Calculations on BaSrMg2O8 [C2] (1 + 1 superlattice) with DD-r2SCANH yield a calculated bandgap of 5.46 eV. Calculations on ErPtAs [P63/mmc] with r2SCAN meta-GGA yield a second-order elastic constant C11 of 236 GPa, a second-order elastic constant C12 of 156 GPa, a second-order elastic constant C13 of 69.0 GPa, a second-order elastic constant C33 of 152 GPa and a second-order elastic constant C44 of 49.7 GPa.